According to DFT-HSE06, CsSbP2O8 (space group No. 147) has a net moment per formula unit of 0.00 μB.
At the EV93 level, TlMnCl3 (space group Pnma) (remark: other calculations of this phase find no net moment) shows a net moment per formula unit of 5.0 μB.